compound & space group & system & theory & frequency below which heat is carried (50%) [cm-1] & frequency below which heat is carried (90%) [cm-1] \\
\hline
Ag$_{2}$Sc$_{2}$GeO$_{6}$ & No. 12 & at 600 K & r²SCAN & 77 & 244 \\
YCu3S3 & P-31m & at 300 K & r²SCAN & 42 & 83 \\
ordered Sn$_{0.5}$Si$_{0.5}$F$_{3}$ & No. 15 & at 300 K & r²SCAN & 48 & 488 \\
tetragonal Mg2SmH7 & No. 92 & for T = 300 K & r²SCAN & 57 & 306 \\
CaAsP & No. 5 & at 300 K & r²SCAN & 60 & 124 \\
Zn2FeRh3O8 & R-3m & at 600 K & r2SCAN+U & 69 & 190 \\
α-In(IO$_{3}$)$_{3}$ & - & at 300 K & r²SCAN & 28 & 142 \\
La$_{2}$FeAlO$_{6}$ & No. 148 & at 600 K & r2SCAN+U & 114 & 467 \\